LiSr2AgP2 (space group P-6m2) was studied in PBEsol, where its ΔEf equals -0.90 eV per atom.
A Si_B center in B2C2Ca (space group I4/mcm) (growth conditions giving the lowest defect formation energy) was studied in r2SCAN with HSE06 band edges, where its formation energy ΔEf with the Fermi level at the center of the bandgap equals 1.26 eV.
AgAlLaZn2 (space group Imm2) was studied in r²SCAN, where its density of states within about 0.2 eV of the Fermi energy equals 0.603 states/eV per atom, its Drude plasma energy ħω_p averaged over directions equals 4.725 eV and its ρ × λ (directional average) equals 12.86 10⁻¹⁶ Ω m².
Within r²SCAN, Ir2Mg3Ni (space group Cmmm) is found to have an abs(m_spin) on Ni (SOC) of 0.45 μ_B.
Within PBEsol, AlCu2Pt (space group P4/mmm) is found to have a compression modulus of 185 GPa.
Fe2Si (space group P-62m) (under 1.5 GPa pressure) was studied in PBEsol+DMFT, where its maximum PM-phase persistent d-shell moment equals 1.122 μ_B, its max. instantaneous d moment equals 1.998 μ_B and its QP mass enhancement equals 2.308.
Bi12CoO20 sillenite was studied in r2SCAN+U shifted to the HSE06 gap, where its long-wavelength limit of the optical refractive index n∞ equals 2.38, its ion-clamped dielectric constant equals 5.66, its refractive index n (λ = 589 nm) equals 2.55, its photon energy at which the direct absorption coefficient reaches 1 μm⁻¹ equals 2.32 eV, its calculated onset–gap separation (E_onset − E_gap) equals 0.03 eV and its photon energy at which the direct absorption coefficient reaches 10 μm⁻¹ equals 2.65 eV.
Within r²SCAN, Sc4Ni2PdZn (space group R-3m) is found to have a modulus of the palladium nuclear quadrupole coupling e²Qq/h of 7.37 MHz, a highest Pd NQR frequency of 2.21 MHz, an electric field gradient (EFG) Vzz at zinc nuclei of -0.21 ×10²¹ V/m², a ηQ(Zn) of 0.00, a modulus of the zinc nuclear quadrupole coupling e²Qq/h of 0.614 MHz and a highest Zn NQR frequency of 0.184 MHz.
BiK3O4 (space group P-1) was studied in r²SCAN, where its Pugh's ductility index (B/G) equals 2.12, its vl equals 3.82 km s⁻¹, its transverse sound velocity equals 2.06 km s⁻¹, its vm equals 2.30 km s⁻¹, its Debye temperature equals 256 K and its glass limit of κ_lat equals 0.62 W/m-K.
As3Ni4Se5 (space group R3) was studied in r²SCAN, where its number of 3d electrons per nickel atom in filled states equals 8.7, its normalized first moment of the occupied Ni 3d projected density of states about EF equals -2.54 eV, its number of 4s electrons per arsenic atom in filled states equals 1.8, its normalized first moment of the occupied As 4s projected density of states about EF equals -11.07 eV, its number of 4p electrons per arsenic atom in filled states equals 3.4 and its normalized first moment of the occupied As 4p projected density of states about EF equals -3.89 eV.
Within r²SCAN, Al2CCaFe2 (space group P4/mmm) (remark: metallic, and in good metals electrons carry most of the heat) is found to have a Pugh's ductility index (B/G) of 1.27, a vl of 7.06 km s⁻¹, a transverse sound velocity of 4.38 km s⁻¹, a vm of 4.83 km s⁻¹, a Debye temperature of 589 K and a glass limit of κ_lat of 1.5 W/m-K.
Ca2HfSe4 (space group Pbam) was studied in r2SCAN+rVV10, where its number of 5d electrons per hafnium atom in filled states equals 2.5, its number of 4p electrons per selenium atom in filled states equals 5.0 and its centroid of the occupied Se 4p PDOS (E_VBM = 0) equals -2.25 eV.
MnO6TeTi (space group P-31c) (temperature: 300 K) was studied in r2SCAN+U, where its lattice thermal conductivity (κl) along [100] equals 6.2 W/m-K, its lattice thermal conductivity κl in the b direction equals 6.2 W/m-K and its lattice thermal conductivity along [001] equals 3.9 W/m-K.
IrO6Sr2Ti (space group C2/m) was studied in HSE06, where its max. abs. magnetic moment per Ir atom (within atomic spheres) equals 0.49 μ_B.
Within r2SCAN+D3(BJ), Ta2ZrSi3C6 (space group P3m1) is found to have a density of states within about 0.4 eV of the Fermi energy of 0.295 states/eV per atom.
Within r2SCAN+U+rVV10, Br6RbTlW (space group P-31c) is found to have a Js of 0.070 T.